Simulation summary

1. TaNb₂Sb₃ (Cm): r²SCAN cell volume V 509.3 Å³, number of atoms in the cell 24
2. rhombohedral LaOF (R-3m): r2SCAN+rVV10 unit cell volume (hexagonal axes, Z = 6) 294.7 Å³
3. 2H-CuInO₂ (P6₃/mmc): SevenNet-l3i5+D3(BJ) (machine-learned potential) volume of the unit cell 110.8 Å³, number of atoms in the cell 8
4. Ba₂OPo (P4/nmm): r²SCAN unit cell volume (8 atoms) 266.8 Å³, volume per atom 33.35 Å³
5. CsLa4As2Te3 (R-3m): r²SCAN cell volume (hexagonal axes, Z = 3) 1068 Å³
6. Ac4Cu2Ag2O4SeS3 (Fmm2): r²SCAN unit cell volume (64 atoms) 1267 Å³
7. Zr₃Rh₅ (Cmcm): r²SCAN unit cell volume (32 atoms) 526.4 Å³
8. Cu2O (Pn-3m): GGA-PBEsol conventional cell volume 75.29 Å³, number of atoms in the cell 6, volume per atom 12.55 Å³
9. SrMgAu2Ga2 (P-3m1): r2SCAN+SOC volume of the unit cell 127.6 Å³, number of atoms in the cell 6
10. rhombohedral WS₂: rVV10 volume of the conventional unit cell (hexagonal axes, 9 atoms) 167.1 Å³
11. (SCl2)(POCl3) (P21/m): r2SCAN+D4 cell volume 417.8 Å³, number of atoms in the cell 16, volume per atom 26.11 Å³
12. CaLaMg₂ (Fm3̄m): r²SCAN volume of the conventional unit cell 503.2 Å³, number of formula units Z 4, volume per atom 31.45 Å³
13. AgBi₃ (Pm3̄m): MACE-MPA-0 (machine-learned potential) volume of the unit cell 115.7 Å³, number of formula units Z 1
14. V₂GeC (P6₃/mmc): HSE unit cell volume 91.77 Å³, number of formula units Z 2, volume per atom 11.47 Å³
15. CaGd₄O₇ (P1̄): r²SCAN cell volume V 717.1 Å³, number of atoms in the cell 48, volume per atom 14.94 Å³
16. W₂SSe₂Te (P3m1): LDA unit cell volume (6 atoms) 118.6 Å³, volume per atom 19.77 Å³